DFT results

| formula | space group | system | experiment | functional | result |
|---|---|---|---|---|---|
| YAgAu2 | Fm-3m, #225 | - | - | r2SCAN | energy above hull 55 meV/atom; cohesive energy 4.09 eV/atom; states at Fermi level 0.49 per eV per atom; unenhanced Sommerfeld coefficient 4.60 mJ/(mol K²); density 12.13 g/cm³; formation energy with spin-orbit coupling -0.635 eV/atom |
| RuPt3 | P4/mmm, #123 | - | - | PBEsol+DMFT | electronic heat capacity coefficient γ 13.624 mJ/(mol K²) |
| TaCoAs | Pnma, #62 | - | - | r2SCAN | energy above hull 64 meV/atom; cohesive energy 5.56 eV/atom; states at Fermi level 0.40 per eV per atom; unenhanced Sommerfeld coefficient 2.82 mJ/(mol K²); density 12.64 g/cm³; formation energy with spin-orbit coupling -0.372 eV/atom |
| Mo2GaC | P-6m2, #187 | - | - | PBEsol+DMFT | electronic heat capacity coefficient γ 5.512 mJ/(mol K²) |
| Y16Zn7SnS32 | P-43m, #215 | - | - | r2SCAN, harmonic | ratio of the lowest phonon gap's upper edge to its lower (1 if there is no gap) by r2SCAN 1; zero-point energy by r2SCAN 35.6 meV per atom; vibrational entropy at 298 K by r2SCAN 1719 J/(mol K) |
| Mg3VN2Se2 | Pca21, #29 | - | - | PET-MAD, harmonic, at constant volume, on a structure that the potential relaxed and DFT didn't | harmonic heat capacity at 298 K by a learned potential 165.6 J/(mol K) |
| WIrCo2 | Cmcm | (010) surface, 8.9 Å film | - | PBEsol+DMFT | electronic heat capacity coefficient γ 25.100 mJ/(mol K²) |
| Mg2RuGa6 | P-3m1 | - | - | r2SCAN | energy above hull 85 meV/atom; cohesive energy 3.15 eV/atom; states at Fermi level 0.28 per eV per atom; unenhanced Sommerfeld coefficient 5.94 mJ/(mol K²); density 6.13 g/cm³ |
| HoNiGe2(0 0 1) | Cmcm, #63 | 4.1 Å thin film | - | PBEsol+DMFT | electronic heat capacity coefficient γ 9.116 mJ/(mol K²) |
| CsAuTe | Pmma, #51 | - | - | r2SCAN+rVV10 | vibrational entropy (50 K) 47.7 J/(mol K); vibrational entropy (100 K) 89.4 J/(mol K); vibrational entropy (200 K) 138.0 J/(mol K); vibrational entropy (298 K) 167.1 J/(mol K); vibrational entropy (600 K) 219.0 J/(mol K); vibrational entropy (1000 K) 257.1 J/(mol K) |
| CaCuAu4Zn2 | R-3m | - | - | r2SCAN | energy above hull 88 meV/atom; cohesive energy 3.17 eV/atom; states at Fermi level 0.31 per eV per atom; unenhanced Sommerfeld coefficient 5.92 mJ/(mol K²); density 11.73 g/cm³; formation energy with spin-orbit coupling -0.354 eV/atom |
| AlB2-type vanadium diboride (VB2) | P6/mmm, #191 | - | heat capacity = 46.98 J/(mol K) (AlB2 type) | r2SCAN | isochoric heat capacity (50 K) 0.9 J/(mol K); isochoric heat capacity (100 K) 9.3 J/(mol K); isochoric heat capacity (200 K) 29.4 J/(mol K); isochoric heat capacity (298 K) 44.4 J/(mol K); isochoric heat capacity (600 K) 63.9 J/(mol K); isochoric heat capacity (1000 K) 70.5 J/(mol K) |
| MgFeIr2 | P4/mmm | - | - | r2SCAN | energy above hull 5 meV/atom; cohesive energy 5.45 eV/atom; states at Fermi level 0.27 per eV per atom; unenhanced Sommerfeld coefficient 2.52 mJ/(mol K²); density 13.66 g/cm³; formation energy with spin-orbit coupling -0.280 eV/atom |
| MgCdSi2As4 | I-4, #82 | - | - | r2SCAN | isochoric heat capacity (50 K) 52.8 J/(mol K); isochoric heat capacity (100 K) 105.6 J/(mol K); isochoric heat capacity (200 K) 160.0 J/(mol K); isochoric heat capacity (298 K) 179.2 J/(mol K); isochoric heat capacity (600 K) 194.4 J/(mol K); isochoric heat capacity (1000 K) 197.6 J/(mol K) |
| Ti6Co2Pd | Immm, #71 | - | - | r2SCAN | energy above hull 106 meV/atom; cohesive energy 4.86 eV/atom; states at Fermi level 0.91 per eV per atom; unenhanced Sommerfeld coefficient 19.35 mJ/(mol K²); density 6.11 g/cm³ |
| CaRh3GaSn | P-6m2 | - | - | r2SCAN | energy above hull 31 meV/atom; cohesive energy 4.71 eV/atom; states at Fermi level 0.53 per eV per atom; unenhanced Sommerfeld coefficient 7.50 mJ/(mol K²); density 8.04 g/cm³; formation energy with spin-orbit coupling -0.619 eV/atom |
| strontium nitride fluoride (Sr2NF) | R-3m, #166 | - | - | r2SCAN | vibrational entropy (50 K) 10.4 J/(mol K); vibrational entropy (100 K) 39.2 J/(mol K); vibrational entropy (200 K) 88.8 J/(mol K); vibrational entropy (298 K) 123.6 J/(mol K); vibrational entropy (600 K) 190.0 J/(mol K); vibrational entropy (1000 K) 240.4 J/(mol K) |
| rock-salt SnSb | Fm-3m | - | SnSb (phase not stated): linear thermal expansion coefficient = 15.8 10⁻⁶/K (298 K) | r2SCAN | mean linear thermal expansion coefficient at 300 K 18.05 10⁻⁶/K; mean Grüneisen parameter at 300 K 2.215; heat capacity at constant pressure at 300 K 51.44 J/(mol K); entropy at 298.15 K 94.82 J/(mol K) |
| NiRu2Pt2 | I4/mmm, #139 | - | - | r2SCAN | energy above hull 26 meV/atom; cohesive energy 5.77 eV/atom; states at Fermi level 1.02 per eV per atom; unenhanced Sommerfeld coefficient 11.95 mJ/(mol K²); density 15.78 g/cm³; formation energy with spin-orbit coupling -0.045 eV/atom |
| Co10GeB3 | Fm-3m, #225 | - | - | r2SCAN+DMFT at 600 K with a fixed double counting | magnetic ions' share of the states at the poorer edge of the gap by DMFT, taken as 0 if there is no gap or a wide band sets it 0.00 %; electronic heat capacity coefficient by DMFT 125 mJ/(mol K²) |
| Zr5Ga2Bi | I4/mcm, #140 | - | - | r2SCAN | energy above hull 24 meV/atom; cohesive energy 5.11 eV/atom; states at Fermi level 0.91 per eV per atom; unenhanced Sommerfeld coefficient 17.20 mJ/(mol K²); density 7.85 g/cm³; formation energy with spin-orbit coupling -0.546 eV/atom |
| ZrV2S4Se2 | P-3m1, #164 | - | - | PBEsol+DMFT | electronic heat capacity coefficient γ 54.486 mJ/(mol K²) |
| LaYSiS5 | P21/c, #14 | - | - | PET-MAD, harmonic, on a structure that the potential relaxed and DFT didn't | ratio of the lowest phonon gap's upper edge to its lower (1 if there is no gap) by a learned potential 1.04; zero-point energy by a learned potential 41.7 meV per atom; vibrational entropy at 298 K by a learned potential 232.8 J/(mol K) |
| ordered Ta0.5Nb0.5B | P4/mmm, #123 | - | - | PBEsol+DMFT | electronic heat capacity coefficient γ 0.892 mJ/(mol K²) |
| Ti3AlN4 | Pm-3m, #221 | - | - | PET-OMAD-S (machine-learned potential) | mean linear thermal expansion coefficient at 300 K 2.825 10⁻⁶/K; mean Grüneisen parameter at 300 K 0.738; heat capacity at constant pressure at 300 K 143.92 J/(mol K); entropy at 298.15 K 112.64 J/(mol K) |
| Ni3Zn | Pm-3m | - | - | r2SCAN | energy above hull 22 meV/atom; cohesive energy 3.96 eV/atom; states at Fermi level 0.62 per eV per atom; unenhanced Sommerfeld coefficient 5.88 mJ/(mol K²); density 9.10 g/cm³ |
| Rh5Si3 | Pbam, #55 | - | density = 9.47 g/cm³ (Rh5Ge3 type) | r2SCAN | energy above hull 42 meV/atom; cohesive energy 5.93 eV/atom; states at Fermi level 0.51 per eV per atom; unenhanced Sommerfeld coefficient 9.60 mJ/(mol K²); density 9.41 g/cm³ |
| SmCdGa | P-62m, #189 | - | - | r2SCAN | isochoric heat capacity (50 K) 34.5 J/(mol K); isochoric heat capacity (100 K) 59.4 J/(mol K); isochoric heat capacity (200 K) 70.5 J/(mol K); isochoric heat capacity (298 K) 72.9 J/(mol K); isochoric heat capacity (600 K) 74.4 J/(mol K); isochoric heat capacity (1000 K) 74.7 J/(mol K) |
| YbRh3B2 | P6/mmm | - | - | r2SCAN | energy above hull 0.0 meV/atom; cohesive energy 5.85 eV/atom; states at Fermi level 0.65 per eV per atom; unenhanced Sommerfeld coefficient 9.24 mJ/(mol K²); density 10.74 g/cm³; formation energy with spin-orbit coupling -0.729 eV/atom |
| Ni3Pt4Zn | I4/mmm, #139 | - | - | r2SCAN | energy above hull 8 meV/atom; cohesive energy 5.02 eV/atom; states at Fermi level 0.75 per eV per atom; unenhanced Sommerfeld coefficient 14.08 mJ/(mol K²); density 15.85 g/cm³; formation energy with spin-orbit coupling -0.234 eV/atom |
| LaRhSn3 | I4mm, #107 | - | - | r2SCAN | energy above hull 6 meV/atom; cohesive energy 4.53 eV/atom; states at Fermi level 0.34 per eV per atom; unenhanced Sommerfeld coefficient 4.00 mJ/(mol K²); density 7.91 g/cm³; formation energy with spin-orbit coupling -0.701 eV/atom |
| Li4ZnTeO6 | C2/m, #12 | - | - | r2SCAN, harmonic, at constant volume | harmonic heat capacity at 298 K by r2SCAN 226 J/(mol K) |